With SevenNet-l3i5 (machine-learned potential), we obtain for scheelite-type zirconium germanate a volume of the unit cell (24 atoms) of 260.3 Å³. Calculations on Pt$_{2}$VMoSe$_{8}$ in P2, no. 3 with rVV10 yield a volume of the conventional unit cell (Z = 1) of 264.6 Å³. Calculations on Al$_{3}$NiSiN$_{5}$ in P2$_{1}$, no. 4 with r²SCAN yield a conventional cell volume of 820.8 Å³ and a number of formula units Z of 8. With GGA-PBEsol, we obtain for SnCd$_{3}$Zn$_{3}$Ge$_{5}$As$_{12}$ in P1, no. 1 a cell volume V of 578.6 Å³ and a number of atoms in the cell of 24. With GGA-PBEsol, we obtain for Sn$_{3}$ZrC$_{4}$ in P$\bar{4}$3m, no. 215 a conventional cell volume of 128.4 Å³ and a number of formula units Z of 1. Calculations on AlIn$_{3}$N$_{2}$As$_{2}$ in Cm, no. 8 with LDA yield a volume of the conventional unit cell (16 atoms) of 333.7 Å³ and a volume per atom of 20.86 Å³. With LDA, we obtain for WNi in P4/mmm a cell volume V (2 atoms) of 25.22 Å³. Calculations on Ba2BiO4 in I4/mmm with r²SCAN yield a unit cell volume (Z = 2) of 259.1 Å³ and a volume per atom of 18.51 Å³. With r²SCAN, we obtain for Al$_{7}$NiLa$_{2}$ in I4$_{1}$md, no. 109 a unit cell volume of 806.0 Å³, a number of formula units Z of 4 and a volume per atom of 20.15 Å³. Calculations on dicobalt carbide (Co$_{2}$C) in Pbcn, no. 60 with HSEsol yield a unit cell volume (12 atoms) of 101.3 Å³ and a volume per atom of 8.446 Å³. With rSCAN, we obtain for fluorite-type CuAl2 in Fm-3m a unit-cell volume (12 atoms) of 188.4 Å³. Calculations on Y$_{6}$C$_{2}$Se$_{3}$S in C2/m, no. 12 with r²SCAN yield a cell volume V of 504.0 Å³ and a number of formula units Z of 2. With GGA-PBEsol, we obtain for Ag4In in R-3m a conventional cell volume (hexagonal axes) of 268.5 Å³ and a number of formula units Z of 3. With r²SCAN, we obtain for perovskite gadolinium scandate a cell volume of 250.0 Å³ and a number of atoms in the cell of 20. Calculations on CrVTa in Imma, no. 74 with r²SCAN yield a volume of the unit cell (12 atoms) of 171.4 Å³ and a volume per atom of 14.28 Å³. Calculations on C$_{2}$H$_{6}$Se$_{2}$ in Fdd2, no. 43 with r2SCAN+rVV10 yield a unit cell volume of 1957 Å³, a number of atoms in the cell of 160 and a volume per atom of 12.23 Å³. Calculations on CoIrRe$_{6}$ in P4/mmm, no. 123 with MACE-MPA-0 (machine-learned potential) yield a cell volume V (8 atoms) of 115.0 Å³. With GGA-PBEsol, we obtain for Li$_{3}$NaC$_{2}$O$_{6}$ in C2/m, no. 12 a volume of the conventional unit cell of 248.4 Å³, a number of atoms in the cell of 24 and a volume per atom of 10.35 Å³. With r²SCAN, we obtain for MoNb$_{4}$Ba$_{7}$O$_{20}$ in P3m1, no. 156 a cell volume (Z = 1) of 497.0 Å³. Calculations on IrCu$_{2}$O$_{4}$ in P2/m, no. 10 with r2SCAN+rVV10 yield a cell volume V of 752.5 Å³, a number of atoms in the cell of 70 and a volume per atom of 10.75 Å³. Calculations on ordered CdS$_{0.6}$Se$_{0.4}$ in I$\bar{4}$m2, no. 119 with GGA-PBEsol yield a volume of the unit cell (20 atoms) of 522.6 Å³. With PET-OMAD-S (machine-learned potential), we obtain for Al$_{2}$AgAsSe$_{2}$ in I$\bar{4}$m2, no. 119 a unit cell volume of 284.3 Å³, a number of atoms in the cell of 12 and a volume per atom of 23.69 Å³. Calculations on Ga$_{2}$Y$_{3}$Li in P4/mmm, no. 123 with r²SCAN yield a volume of the conventional unit cell (6 atoms) of 142.3 Å³. Calculations on SnSeTe in P1, no. 1 with rev-vdW-DF2 yield a unit cell volume (Z = 2) of 197.9 Å³. Calculations on rock-salt calcium telluride in Fm$\bar{3}$m, no. 225 with GGA-PBE yield a unit-cell volume (8 atoms) of 261.8 Å³ and a volume per atom of 32.72 Å³. With GGA-PBE, we obtain for PtCoSi$_{4}$ in P4/mmm, no. 123 a cell volume V of 86.93 Å³ and a number of atoms in the cell of 6. Calculations on Nb$_{3}$PS$_{6}$ in P2$_{1}$/m, no. 11 with GGA-PBEsol yield a unit-cell volume of 347.8 Å³ and a number of atoms in the cell of 20. Calculations on HgCu$_{2}$SiS$_{3}$Se in Cm, no. 8 with MACE-MPA-0 (machine-learned potential) yield a unit cell volume (16 atoms) of 330.7 Å³. With r²SCAN, we obtain for CrNb$_{3}$C$_{3}$ in R3m, no. 160 a unit cell volume (hexagonal axes, 21 atoms) of 242.7 Å³. Calculations on PtPdNb$_{6}$ in Pm$\bar{3}$, no. 200 with r²SCAN yield a unit-cell volume of 138.4 Å³ and a number of atoms in the cell of 8. With r2SCAN+rVV10, we obtain for AuSb in Pmma a cell volume V (Z = 4) of 178.2 Å³. With SevenNet-l3i5 (machine-learned potential), we obtain for NiRh$_{2}$Sb in I4/mmm, no. 139 a unit-cell volume (Z = 2) of 119.1 Å³.